Co₂ZrSi₂ (space group Fmmm) was studied in HSE06 hybrid DFT, where its unit cell volume (20 atoms) equals 262.2 Å³. InP₃N₄ (space group Cm) was studied in AM05, where its unit cell volume equals 219.9 Å³, its number of atoms in the cell equals 16 and its volume per atom equals 13.74 Å³. Hf₃RhMn₂Al₃ (space group P6̄2m) was studied in r2SCAN meta-GGA, where its unit cell volume equals 151.4 Å³ and its number of atoms in the cell equals 9. LaSn₅ (space group Immm) was studied in r2SCAN meta-GGA, where its unit cell volume equals 340.8 Å³ and its number of atoms in the cell equals 12. LaMn2Sn2 (space group I4/mmm) was studied in r2SCAN meta-GGA, where its unit cell volume (Z = 2) equals 240.0 Å³. RuRhP (space group F-43m) was studied in MS0, where its unit cell volume (12 atoms) equals 165.8 Å³. Within r2SCAN+rVV10, K₂ZnZrSe₄ (space group Pmn2₁) is found to have a unit cell volume (16 atoms) of 426.9 Å³. Within AM05, beta-brass (CuZn) is found to have a unit cell volume of 24.68 Å³ and a number of atoms in the cell of 2. Within r2SCAN+rVV10, BiZnO2I (space group P4mm) is found to have a unit cell volume of 101.6 Å³, a number of formula units Z of 1 and a volume per atom of 20.32 Å³. Within DFT (PBEsol), YAsV₂O₈ (space group I4̄m2) is found to have a unit cell volume (24 atoms) of 301.2 Å³. Within OFR2, BaCaAs₂ (space group P6̄m2) is found to have a unit cell volume of 122.0 Å³, a number of formula units Z of 1 and a volume per atom of 30.49 Å³. Within MACE-MPA-0 (machine-learned potential), Al (space group Im-3m) is found to have a unit cell volume (2 atoms) of 33.58 Å³ and a volume per atom of 16.79 Å³.